Calculated properties

crystal; symmetry; method; result
MgNi4Ga3; #166; GGA-PBEsol; "unit cell volume (hexagonal axes) 294.7 Å³; number of atoms in the cell 24"
MnTiF6; #2; r²SCAN; unit cell volume (Z = 1) 110.4 Å³
CoPtSn2; #164; GGA-PBEsol; "unit cell volume 72.48 Å³; number of atoms in the cell 4"
RuSi; #62; SevenNet-l3i5 (machine-learned potential); "unit cell volume (8 atoms) 110.8 Å³; volume per atom 13.85 Å³"